Computed values

| Compound | Space group | Case | Method | Result | experiment |
|---|---|---|---|---|---|
| CuAl₃P₂Se₂ | P4̄m2 | conduction electrons | HSE06 + SOC | Seebeck coefficient at 300 K (doping 1e+18 per cm³) -465 μV/K; Seebeck coefficient at 300 K (doping 1e+19 per cm³) -269 μV/K; Seebeck coefficient at 300 K (doping 1e+20 per cm³) -103 μV/K; Seebeck coefficient at 300 K (doping 1e+21 per cm³) -28 μV/K | - |
| alpha-NaFeO2-type SrHfN₂ (213̄4) | R3̄m | outermost layer SrHfN₂, subsurface SrHfN₂, from the bulk band edges | r²SCAN | surface ionization energy 2.92 eV | - |
| AgBO2 | C2/c | (001) surface, 9.5 Å film | HSE12 | surface ionization energy 7.68 eV | - |
| Tl3SbS4 | P-1 | holes | r²SCAN + SOC | Seebeck coefficient at 900 K (doping 1e+18 per cm³) 707 μV/K; Seebeck coefficient at 900 K (doping 1e+19 per cm³) 510 μV/K; Seebeck coefficient at 900 K (doping 1e+20 per cm³) 312 μV/K; Seebeck coefficient at 900 K (doping 1e+21 per cm³) 123 μV/K | - |
| Ca₅Ag₄Ge | P4/mmm | - | r²SCAN | interband ε2 (0.5 eV) 63; interband ε2 (0.75 eV) 20; interband ε2 (1 eV) 19; interband ε2 (1.25 eV) 15; interband ε2 (1.5 eV) 8.6; interband ε2 (2 eV) 6.4 | - |
| BaYLiTe₃ | P2₁/m | - | LDA | electron effective mass 0.40 electron masses | - |
| Sc2In4O9 | P-3c1 | - | r²SCAN | mean phonon frequency (Sc) 281 cm-1; mean phonon frequency (In) 173 cm-1; mean phonon frequency (O) 422 cm-1 | - |
| BaCo(PO₄)₂ | R3̄ | - | r²SCAN+U | mean Bader charge (Ba) 1.71 e; mean Bader charge (Co) 1.82 e; mean Bader charge (P) 3.86 e; mean Bader charge (O) -1.41 e | - |
| In₄Ge₄O₁₃F (211) | F4̄3m | - | r²SCAN+rVV10 | surface energy 1.14 J/m² | - |
| CdZn₃O₄ (100) | Pmn2₁ | - | r²SCAN | surface energy 1.08 J/m² | - |
| Sr₂GeTe₄ | P2₁/m | - | r²SCAN+rVV10 | energy above hull 73 meV/atom; cohesive energy 3.68 eV/atom; density 5.17 g/cm³; formation energy with spin-orbit coupling -1.108 eV/atom | - |
| CaRh₆Sb₄ | P6̄m2 | - | r²SCAN | field gradient Vzz (Ca) -0.92 ×10²¹ V/m²; field gradient's asymmetry (Ca) 0.00; quadrupole coupling size (Ca) 0.909 MHz; highest NQR line (Ca) 0.195 MHz | - |
| BaMg₂As₂(0001)/CdP₂(100) heterojunction | - | - | r²SCAN+rVV10 with HSE06 band edges | valence offset (film less substrate) 0.18 eV; conduction offset (film less substrate) -0.37 eV | - |
| Na4Si23 | Pm-3n | - | r²SCAN | shear modulus 50.8 GPa; Young's modulus 127 GPa; Poisson ratio 0.25; density 2.31 g/cm³; hydrostatic bulk modulus 83.8 GPa; universal anisotropy index 0.06 | density = 2.27 g/cm³ (type I clathrate, powder, directly measured density) |
| NbVCr₄ | F4̄3m | superlattice with 1/1 periodicity | r²SCAN | density 7.499 g/cm³; mean distance to the nearest neighbour 2.532 Å; lattice constant a 6.780 Å; mean distance from Nb to its 16 nearest neighbours 2.842 Å; mean distance from V to its 16 nearest neighbours 2.842 Å | - |
| Cu₇O₄(TeO₄)₂(SO₄)₂ | P1̄ | - | r²SCAN | magnetisation 0.030 T; spin polarisation at Fermi level 100 % | - |
| La₂ZrSe₅ | Pnma | - | r²SCAN+rVV10 | quadrupole coupling size (Zr) 23.8 MHz; highest NQR line (Zr) 6.63 MHz | - |
| rutile-type ruthenia | - | - | LDA | lowest optical phonon at the zone centre (negative if imaginary) 177.7 cm⁻¹ | - |
| Ce2Ni21B6 | Fm-3m | - | r²SCAN | unscreened plasma energy of free electrons 2.58 eV; lowest plasmon 11.32 eV; plasmonic quality −ε1/ε2 at 633 nm 0.17; sunlight absorbed by an opaque piece 40 %; daylight through a 10 nm film 22 %; mean interband ε2 from 800 to 2500 nm 48 | - |
| TiCrAs₂ (0001) | P3̄m1 | outermost layer 2 Cr, subsurface As | r²SCAN | work function 4.05 eV | - |
| AsSeI | P2₁/c | - | r²SCAN+rVV10 | formation energy -0.18 eV per atom | - |
| ScCo₆Zn₆ | Immm | - | r²SCAN + SOC | spin magnetisation 0.59 T | - |
| Lu₂O₃(110)/Bi₄Si₃O₁₂(110) heterojunction | - | - | r²SCAN+rVV10 with HSE06 band edges | valence offset (film less substrate) 0.22 eV | - |
| La2BiSb | P4/mmm | - | r²SCAN+rVV10 | formation energy -1.41 eV per atom | - |